First-principles data

Rb2Cs2Au8As3P (C222) by DFT-r2SCAN -> volumetric mass density 6.897 g/cm^3, nearest-neighbor distance averaged over all atoms 2.749 Å, cell length a 8.518 Å, b-axis length 15.06 Å, c 8.513 Å, mean interatomic distance between phosphorus and its 4 nearest neighbouring atoms 2.331 Å
orthorhombic KSn3Te4 (Cmmm) by r²SCAN+rVV10 -> volumetric mass density 5.76 g/cm^3, energy relative to the most stable decomposition products 54 meV/atom, cohesive energy E_c 3.10 eV atom⁻¹, electronic density of states at the Fermi level N(E_F) 0.46 per eV per atom
amorphous SiO2–La2O3–Al2O3 (59.2 mol% SiO2, 23.9 mol% La2O3, 16.9 mol% Al2O3) by r²SCAN+rVV10 (remark: a learned potential made the glass) -> gravimetric density 4.106 g/cm^3, modulus of elasticity in tension 72.467 GPa, average cation CN 5.175, mean bond length ⟨d⟩ 2.090 Å, formation energy per atom -3.332 eV atom⁻¹
orthorhombic TlAu3S2 (Ima2) by DFT-r2SCAN -> volumetric mass density 9.94 g/cm^3, energy relative to the most stable decomposition products 0 meV/atom, cohesive energy E_c 3.30 eV atom⁻¹
β-VTeO4 by DFT-r2SCAN -> volumetric mass density 4.96 g/cm^3, energy relative to the most stable decomposition products 8 meV/atom, cohesive energy E_c 4.91 eV atom⁻¹
Mn5Hg2S6Se (Imm2) by DFT-HSE06 (remark: not the ground state) -> volumetric mass density 4.644 g/cm^3, nearest-neighbor distance averaged over all atoms 2.490 Å, cell length a 4.103 Å, b-axis length 4.103 Å, c 40.24 Å, ⟨d_NN⟩ (Mn site, 4-fold coordination) 2.476 Å
Nb3Te4 (P63/m) by DFT-r2SCAN -> volumetric mass density 7.07 g/cm^3, energy relative to the most stable decomposition products -41 meV/atom, cohesive energy E_c 4.61 eV atom⁻¹, electronic density of states at the Fermi level N(E_F) 0.48 per eV per atom
amorphous Ta61Hf26Y13 oxide by r²SCAN+rVV10 (remark: a learned potential made the glass) -> gravimetric density 7.961 g/cm^3, modulus of elasticity in tension 115.862 GPa, average cation CN 6.190, mean bond length ⟨d⟩ 2.069 Å, formation energy per atom -3.303 eV atom⁻¹